{"formula": "SrPt2GaAl", "sg": "I-4m2", "xc": "DFT (PBEsol)", "conventional cell volume (Z = 2) [Å³]": 195.7}
{"formula": "O12PuRb2Ta3", "sg": "R-3m", "xc": "r2SCAN+U", "conventional cell volume (hexagonal axes, Z = 3) [Å³]": 879.1}
{"formula": "As4Cs6LaO16Sc", "sg": "P-3m1", "xc": "r2SCAN meta-GGA", "conventional cell volume [Å³]": 535.4, "number of formula units Z": 1}
{"formula": "Li2S3Si", "sg": "Cmc2_1", "xc": "r2SCAN meta-GGA", "conventional cell volume (24 atoms) [Å³]": 469.7}
{"formula": "MgRhY", "sg": "P-62m", "xc": "r2SCAN meta-GGA", "conventional cell volume [Å³]": 185.2, "number of atoms in the cell": 9}
{"formula": "Hf5Sb4", "sg": "I4/m", "xc": "PET-MAD-S 1.6 (machine-learned potential)", "conventional cell volume (18 atoms) [Å³]": 458.3}
{"formula": "ordered NiSi0.25Ge0.75", "sg": "Pm", "xc": "r2SCAN meta-GGA", "conventional cell volume [Å³]": 103.5, "number of atoms in the cell": 8}
{"formula": "MoNiPtTi", "sg": "Pmmm", "xc": "DFT-LDA", "conventional cell volume [Å³]": 54.03, "number of atoms in the cell": 4, "volume per atom [Å³]": 13.51}
{"formula": "rock-salt CTi", "xc": "r2SCAN+rVV10", "conventional cell volume (8 atoms) [Å³]": 80.67}
{"formula": "AgCuZn4", "sg": "C2/m", "xc": "DFT-LDA", "conventional cell volume [Å³]": 155.1, "number of formula units Z": 2, "volume per atom [Å³]": 12.93}
{"formula": "Co", "sg": "Fm-3m", "xc": "DFT (PBE)", "conventional cell volume [Å³]": 43.44, "number of atoms in the cell": 4}
{"formula": "CaO6SrTi2", "sg": "Fm-3m", "xc": "rigid-ion Morse (force field)", "conventional cell volume [Å³]": 469.7, "number of formula units Z": 4}